DFT results

Formula, Space group, Functional, Remark, Result
Ga3 S1 Te2, P-3m1, GGA-PBEsol, -, unit cell volume 132.2 Å³; number of formula units Z 1; volume per atom 22.03 Å³
CdSnSiGeO7, P1, MACE-MPA-0 (machine-learned potential), -, unit cell volume 141.8 Å³; number of formula units Z 1
Hf2 S4 Se2 Zr1, P3m1, vdW-DF-cx, -, unit cell volume 202.2 Å³; number of formula units Z 1; volume per atom 22.46 Å³
beta-B2O3, Cmc21, GGA-PBE, -, unit cell volume 153.2 Å³; number of formula units Z 4; volume per atom 7.660 Å³
Hf1 O6 Sn1 Sr2, C2/m, MACE-MPA-0 (machine-learned potential), -, unit cell volume (20 atoms) 275.4 Å³
Tl-2212 (Ba2CaCu2Tl2O8), -, GGA-PBEsol, -, unit cell volume (Z = 2) 434.2 Å³; volume per atom 14.47 Å³
Ge1 O4 Sn3, Cm, rev-vdW-DF2, -, unit cell volume 274.8 Å³; number of formula units Z 2; volume per atom 17.17 Å³
half-Heusler VCoSn, -, r²SCAN, -, unit cell volume 191.3 Å³; number of formula units Z 4; volume per atom 15.94 Å³
Au3 Ba4, P-1, GGA-PBEsol, doubtful: it relaxed to a cell whose proportions differ from the given one's by over 8%, unit cell volume (Z = 1) 278.4 Å³
ordered InSe0.5S0.5, Pmn21, PET-MAD-S 1.6 (machine-learned potential), -, unit cell volume 209.5 Å³; number of atoms in the cell 8
Mo1 Ru2 Ti1, Fm-3m, GGA-PBEsol, -, unit cell volume (Z = 4) 229.6 Å³
Pt1 Te2, Pnnm, GGA-PBEsol, -, unit cell volume (Z = 2) 151.5 Å³
Al3 Cu2 Pt1 Ru2, Cmm2, r²SCAN, -, unit cell volume (16 atoms) 216.0 Å³
Cs24 Sb2 Sn7 Te23, P1, HSEsol, -, unit cell volume (56 atoms) 2565 Å³; volume per atom 45.81 Å³
Au3 Pt5, I4/mmm, EAM (force field), -, unit cell volume (Z = 2) 266.3 Å³; volume per atom 16.64 Å³
Li2 Se3 Si1, Imm2, GGA-PBEsol, -, unit cell volume (Z = 2) 267.5 Å³
As1 Ga1 In1 Sb1, P3m1, MACE-MPA-0 (machine-learned potential), -, unit cell volume (4 atoms) 119.2 Å³
La11Co5In, C2/m, r²SCAN, -, unit cell volume (34 atoms) 975.8 Å³
Cd1 Mo1 O6 Sn1, P312, LAK, -, unit cell volume (Z = 1) 118.0 Å³
Pt5Cu3, R-3m, MACE-MPA-0 (machine-learned potential), -, "unit cell volume (hexagonal axes, 24 atoms) 345.2 Å³"
pyrochlore Sm2Sn2O7, -, r²SCAN, -, unit cell volume (88 atoms) 1166 Å³
Ag2HOCl, P4mm, r2SCAN+D3(BJ), -, unit cell volume (5 atoms) 73.84 Å³
MgGa2Ge2, I4/mmm, HSE, -, unit cell volume 205.8 Å³; number of atoms in the cell 10
N3 Na3 W1, Cc, r²SCAN, -, unit cell volume (Z = 8) 850.6 Å³
Al2 La1 Pt2 Zn1, P-3m1, GGA-PBEsol, -, unit cell volume 111.4 Å³; number of formula units Z 1
Cr5 Na1 S8, P2/m, r²SCAN, -, unit cell volume 258.6 Å³; number of formula units Z 1; volume per atom 18.47 Å³
Mg4 Na4 Pb3, C2/m, r²SCAN, -, unit cell volume 568.9 Å³; number of atoms in the cell 22
Hg1 S2 Zn1, R3m, MACE-MPA-0 (machine-learned potential), -, unit cell volume (hexagonal axes) 564.2 Å³; number of formula units Z 6; volume per atom 23.51 Å³
Au1 O6 Sb1 Zn2, Cccm, r2SCAN+rVV10, -, unit cell volume (40 atoms) 466.8 Å³
Rb2KV3Cl18, Imm2, SevenNet-0 (machine-learned potential), -, unit cell volume (Z = 2) 1519 Å³
Ga1 N1 O1 Zn1, Pca21, GGA-PBEsol, -, unit cell volume (Z = 4) 185.3 Å³
Cu1 Ni4 Pd3, R-3m, r²SCAN, -, unit cell volume (hexagonal axes) 303.4 Å³; number of atoms in the cell 24